Simulation summary

Formula; Space group; Functional; Remark; Result
BaSbAs2; C2/m, no. 12; r2SCAN+rVV10; -; "signed distance to the hull of all other phases (positive above) -15 meV atom⁻¹; density of states at the Fermi level 0.05 per eV per atom"
Ir2HfSi; Pnma; r2SCAN; with spin-orbit coupling; signed distance to the hull of all other phases (positive above) 44 meV atom⁻¹
KPt5; P6/mmm, no. 191; r2SCAN; with spin-orbit coupling; signed distance to the hull of all other phases (positive above) 41 meV atom⁻¹
Lu8Zr2V2Mo3Fe15; R-3m; r2SCAN; -; "signed distance to the hull of all other phases (positive above) 57 meV atom⁻¹; density of states at the Fermi level 0.50 per eV per atom"
Pb2Ru2O7; Fd-3m, no. 227; r2SCAN; with spin-orbit coupling; signed distance to the hull of all other phases (positive above) 32 meV atom⁻¹
Sr16Ti15TeO48; Fm-3m, no. 225; HSE06; -; signed distance to the hull of all other phases (positive above) 34 meV atom⁻¹
P-gold monobromide; -; r2SCAN; -; signed distance to the hull of all other phases (positive above) -22 meV atom⁻¹
Li2NdAgBi; P4/nmm, no. 129; r2SCAN; -; "signed distance to the hull of all other phases (positive above) 32 meV atom⁻¹; density of states at the Fermi level 0.42 per eV per atom"
Ta44PdB90; C2/m, no. 12; r2SCAN; with spin-orbit coupling; signed distance to the hull of all other phases (positive above) 81 meV atom⁻¹
ScGaTe2Se; Pnma, no. 62; r2SCAN; -; signed distance to the hull of all other phases (positive above) 23 meV atom⁻¹
CaMg5Bi3; P2/m; r2SCAN; -; signed distance to the hull of all other phases (positive above) 35 meV atom⁻¹
Te2SO3; P21; r2SCAN+rVV10; -; "signed distance to the hull of all other phases (positive above) 48 meV atom⁻¹; density of states at the Fermi level 0.09 per eV per atom"